1. LiAsSe2 (space group Cc), As on Se's site, site 4a at 0.26 0.29 0.28: r2SCAN with HSE06 band edges transition level above valence band (+3/+1) 0.02 eV, transition level below conduction band (+3/+1) 1.27 eV, transition level above valence band (+1/-1) 0.19 eV, transition level below conduction band (+1/-1) 1.09 eV
2. LuCs2P2S7 (space group C2, monoclinic): r2SCAN+rVV10 energy above hull 0.0 meV/atom, cohesive energy 4.12 eV/atom, density 3.80 g/cm³
3. anti-PbCl2-type Cs2Se: r2SCAN+rVV10 rms displacement at 298 K (Cs, a) 0.210 Å, rms displacement at 298 K (Cs, b) 0.190 Å, rms displacement at 298 K (Cs, c) 0.182 Å, rms displacement at 298 K (Se, a) 0.202 Å, rms displacement at 298 K (Se, b) 0.174 Å, rms displacement at 298 K (Se, c) 0.172 Å
4. La3Ag2Si4 (space group C2/m): r2SCAN energy of formation -0.7 eV per atom
5. Ru3Mo5 (space group P4/mmm, tetragonal): r2SCAN+SOC density of states within about 0.2 eV of the Fermi level 1.175 states/eV per atom
6. Ru2NbMg (space group P4/mmm, tetragonal): r2SCAN electrons per atom (filled shells, Nb 4d) 4.1, band centre from the Fermi level (filled shells, Nb 4d) -2.88 eV, electrons per atom (filled shells, Ru 4d) 7.6, band centre from the Fermi level (filled shells, Ru 4d) -2.16 eV
7. PaOCl2 (space group Pbam, orthorhombic): r2SCAN largest spin moment within a sphere 0.81 μB, best other order less best altermagnet -0.4 meV per magnetic atom
8. Pd6Cu5Te (space group Immm): r2SCAN electrons per atom (filled shells, Te 5p) 4.0, band centre from the Fermi level (filled shells, Te 5p) -5.61 eV
9. NaP3O8 (space group C2/m, monoclinic), uniaxially strained by -2% along [001]: GW (G₀W₀@HSE06) computed smallest direct gap 8.953 eV
10. Fe2Hf3 (space group P4/mmm, tetragonal): r2SCAN electrons per atom (filled shells, Hf 5d) 3.1, band centre from the Fermi level (filled shells, Hf 5d) -2.00 eV, electrons per atom (filled shells, Fe 3d) 6.9, band centre from the Fermi level (filled shells, Fe 3d) -1.53 eV
11. rock-salt NiO(100) with a tetragonal MgSiAs2(001) overlayer: r2SCAN+rVV10 work of separation 1.05 J/m², shortest distance across 2.01 Å, interface dipole 1.08 eV
12. Ta5Re3 (space group Im-3m), (110) surface: r2SCAN surface energy 3.2 J/m²
13. InSc6S4 (space group Cmcm, orthorhombic): r2SCAN electrons per atom (filled shells, S 3p) 4.7, band centre from the Fermi level (filled shells, S 3p) -5.59 eV
14. C4H4Li2O6 (space group C222_1, orthorhombic), for T = 300 K: r2SCAN+rVV10 frequency below which heat is carried (50%) 58 cm-1
15. C15H10Br4N2 (space group P-1, triclinic): r2SCAN+rVV10 electrons per atom (filled shells, Br 4p) 5.0, band centre from the valence band top (filled shells, Br 4p) -2.93 eV
16. AgNa2AsO4 (space group Pmn2_1, orthorhombic): r2SCAN shifted to the HSE06 gap refractive index at long wavelengths 1.69, electronic permittivity 2.85, refractive index at 589 nm 1.72, birefringence at long wavelengths 0.027, birefringence at 589 nm 0.034, Abbe number 31